Sr2YAlTe5 [Cmc21], vacancy on the strontium sublattice, site 4a at 0 0.12 0 by r2SCAN+rVV10 with HSE06 band edges (remark: further charges may be stable) -> unpaired electrons (charge +2) 0.00, unpaired electrons (charge 0) 0.00, unpaired electrons (charge -1) 1, unpaired electrons (charge -2) 0.00
Mg2In2Se5 [P-3m1], Sn on In's site by r2SCAN+rVV10 with HSE06 band edges (remark: further charges may be stable) -> unpaired electrons (charge +1) 0.00, unpaired electrons (charge 0) 1
perovskite calcium tin oxide, aluminum-for-tin substitution by r2SCAN with HSE06 band edges -> unpaired electrons (charge +3) 0.00, unpaired electrons (charge +2) 1, unpaired electrons (charge 0) 1, unpaired electrons (charge -1) 0.00
chalcopyrite ZnSiP2 [I-42d], Si on Zn's site by r2SCAN with HSE06 band edges -> unpaired electrons (charge +2) 0.00, unpaired electrons (charge +1) 1, unpaired electrons (charge 0) 0.00
Na3SiSe4 [P21/c], phosphorus-for-selenium substitution, site 4e at 0.48 0.15 0.22 by r2SCAN+rVV10 with HSE06 band edges -> unpaired electrons (charge +1) 0.00, unpaired electrons (charge 0) 1, unpaired electrons (charge -1) 0.00
Sn2O(CN2) [Pccn], N on O's site by r2SCAN with HSE06 band edges (remark: further charges may be stable) -> unpaired electrons (charge 0) 1, unpaired electrons (charge -1) 0.00
zincblende Ge0.5Si0.5 [F-43m], copper-for-silicon substitution by r2SCAN with HSE06 band edges (remark: further charges may be stable) -> unpaired electrons (charge 0) 1, unpaired electrons (charge -1) 0.00, unpaired electrons (charge -2) 1
2H-tungsten disulphide [P63/mmc], nitrogen-for-sulfur substitution by r2SCAN+rVV10 with HSE06 band edges -> unpaired electrons (charge 0) 1, unpaired electrons (charge -1) 0.00
CuGa3As2Te2 [P-4m2], vacancy on the tellurium sublattice by r2SCAN+rVV10 with HSE06 band edges (remark: further charges may be stable) -> unpaired electrons (charge -1) 1, unpaired electrons (charge -2) 0.00
Y2Hf2O5Se2 [I4/mmm], zirconium-for-yttrium substitution by r2SCAN with HSE06 band edges -> unpaired electrons (charge +1) 0.00, unpaired electrons (charge 0) 1, unpaired electrons (charge -1) 2
Li4Ta3NbO12 [R3], W on Nb's site by r2SCAN with HSE06 band edges -> unpaired electrons (charge +1) 0.00, unpaired electrons (charge 0) 1, unpaired electrons (charge -1) 2
AlSiP3 [Pnma], Al vacancy by r2SCAN with HSE06 band edges (remark: further charges may be stable) -> unpaired electrons (charge -1) 0.00, unpaired electrons (charge -2) 1, unpaired electrons (charge -3) 0.00